Crystal	Symmetry	Method	Remark	Total spin moment [μB/formula unit]
TeOBr2	P21/m	r2SCAN+rVV10	-	0.00
RhBO$_{3}$	#176	r2SCAN meta-GGA	-	0.00
HfReS2Se2	P-3m1	DFT-LDA	another spin order may be lower	0.61
Hf6Fe16Si7	Fm-3m	r2SCAN meta-GGA	-	0.00
C14 TiMn$_{2}$	-	DFT (PBEsol)	-	0.00
CrIr2V3O12	Imm2	r2SCAN+U	-	0.00
PrIrIn2	Cmcm	r2SCAN meta-GGA	4f moments left out	0.00
MgMnAl$_{4}$Te$_{8}$	#81	r2SCAN meta-GGA	the magnetic order is undecided	5.00
IrRhCo$_{2}$	#166	DFT-LDA	another spin order may be lower	3.89
MoMnGaN	#164	r2SCAN meta-GGA	-	0.00
Nb2AsSe	P-6m2	r2SCAN+rVV10	-	0.00
MnFe$_{7}$C	#119	r2SCAN meta-GGA	-	20.63